With r2SCAN+U, we obtain for KMnPdF5 in Amm2 a unit cell volume of 233.3 Å³ and a number of formula units Z of 2. With PBEsol, we obtain for TaSi in P-6m2 a unit cell volume (Z = 1) of 31.28 Å³. With r2SCAN+rVV10, we obtain for Ir7As5Te2Se9 in P1 a unit cell volume of 437.0 Å³ and a number of atoms in the cell of 23. With r²SCAN, we obtain for Dy2Ta3Ge4 in Pnma a unit cell volume of 668.2 Å³ and a number of atoms in the cell of 36. With PBE, we obtain for CoSnO3 in R-3 a unit cell volume (hexagonal axes) of 351.8 Å³, a number of atoms in the cell of 30 and a volume per atom of 11.73 Å³. With r2SCAN+rVV10, we obtain for NaAsF6 in Fm-3m a unit cell volume (32 atoms) of 500.8 Å³. Calculations on FeOBr in Pmmn with r2SCAN+U+rVV10 yield a unit cell volume of 108.2 Å³, a number of atoms in the cell of 6 and a volume per atom of 18.03 Å³. With SevenNet-0 (machine-learned potential), we obtain for InNaO in P4/mmm a unit cell volume (3 atoms) of 52.16 Å³. Calculations on TaW7 in R-3m with r²SCAN yield a unit cell volume (hexagonal axes, Z = 6) of 772.8 Å³ and a volume per atom of 16.10 Å³. Calculations on CaEuAlO4 in I4mm with r²SCAN yield a unit cell volume of 160.9 Å³ and a number of formula units Z of 2. With r²SCAN, we obtain for YCu3Al2 in P6/mmm a unit cell volume (Z = 1) of 94.23 Å³. Calculations on LiCr2Cl6 in C2 with r2SCAN+U yield a unit cell volume (18 atoms) of 362.2 Å³ and a volume per atom of 20.12 Å³.